PBEsol predicts that Cu4Ir3Pt [C2/m] has a bulk modulus of 256 GPa.
SevenNet-0 (machine-learned potential) predicts that ClF3PdTl2 [Amm2] has a bulk modulus of 12 GPa.
PBEsol gives ZrVNbN3 [P3m1] a bulk modulus of 306 GPa.
r²SCAN predicts that TcAl12 [Im-3] has a bulk modulus of 103 GPa.
r²SCAN gives Ba4Ir3O10 [P21/c] a bulk modulus of 111 GPa.
PET-MAD-S 1.6 (machine-learned potential) predicts that AlAs3In2 [I4/mmm] has a bulk modulus of 70 GPa.
r²SCAN gives Hf7N8 [P-1] a bulk modulus of 250 GPa.
r²SCAN+U predicts that BaFe2O14P4 [C2/c] has a bulk modulus of 63 GPa.